Calculated properties

Tl2ZnF4 (I4/mmm); GGA-PBEsol; conventional cell volume: 232.1 Å³; number of atoms in the cell: 14; volume per atom: 16.58 Å³
AgK5O2Te (P4/mmm, #123); MACE-MPA-0 (machine-learned potential); conventional cell volume: 278.8 Å³; number of atoms in the cell: 9; volume per atom: 30.98 Å³
Fe4Sb12Sc (Im-3, #204); r²SCAN; conventional cell volume (34 atoms): 768.1 Å³
Au4Cu5Pt (P4/mmm, #123); EAM (force field); conventional cell volume (Z = 1): 141.1 Å³; volume per atom: 14.11 Å³
Cu5Te2 (R-3m); rev-vdW-DF2; conventional cell volume (hexagonal axes, Z = 3): 374.9 Å³
Au6NbZn (P4/mmm, #123); GGA-PBEsol; conventional cell volume: 134.3 Å³; number of atoms in the cell: 8; volume per atom: 16.79 Å³
HfPt2S3Se3 (P3m1, #156); r2SCAN+D3(BJ); conventional cell volume (9 atoms): 189.1 Å³
Mg7Pd4Sr3 (C2/m, #12); r²SCAN; conventional cell volume (28 atoms): 657.4 Å³
BaP2 (I41/amd); AM05; conventional cell volume: 288.3 Å³; number of atoms in the cell: 12
Ca2Mn2N (P4/mmm); GGA-PBE; conventional cell volume (5 atoms): 95.82 Å³
Mn2NiO6Ti (R3, #146); HSE; conventional cell volume (hexagonal axes): 303.7 Å³; number of atoms in the cell: 30
monoclinic CoSb2 (P21/c); GGA-PBEsol; conventional cell volume (12 atoms): 234.6 Å³; volume per atom: 19.55 Å³
Cu3Fe2Ge6Mn (C2/m, #12); PET-OMat-S (machine-learned potential); conventional cell volume (24 atoms): 362.1 Å³
sudburyite (PdSb) (P6_3/mmc, #194); vdW-DF-cx; conventional cell volume (Z = 2): 81.27 Å³; volume per atom: 20.32 Å³
coloradoite (HgTe); GGA-PBEsol; conventional cell volume (8 atoms): 284.9 Å³
Co3Fe2 (R-3m, #166); r²SCAN; conventional cell volume (hexagonal axes): 169.7 Å³; number of formula units Z: 3; volume per atom: 11.31 Å³
BiSbTe3 (Cm, #8); PBE+D3(BJ); conventional cell volume (30 atoms): 977.0 Å³
Ga2Mn3O8 (C2/m, #12); r2SCAN+U; conventional cell volume (Z = 2): 282.4 Å³
As12Fe4Ho (Im-3, #204); GGA-PBE; conventional cell volume: 578.3 Å³; number of atoms in the cell: 34; volume per atom: 17.01 Å³
LiNaO4Rb2Zn2 (Cm, #8); r²SCAN; conventional cell volume: 301.8 Å³; number of atoms in the cell: 20
BrHORb2 (P2_1/m, #11); r²SCAN; conventional cell volume: 264.0 Å³; number of atoms in the cell: 10
isoferroplatinum (FePt3); r²SCAN; conventional cell volume (4 atoms): 58.60 Å³; volume per atom: 14.65 Å³
Mg3NbO5 (P1, #1); r²SCAN; conventional cell volume (54 atoms): 558.9 Å³; volume per atom: 10.35 Å³
AlCuTi (P6_3/mmc, #194); r²SCAN; conventional cell volume: 87.60 Å³; number of atoms in the cell: 6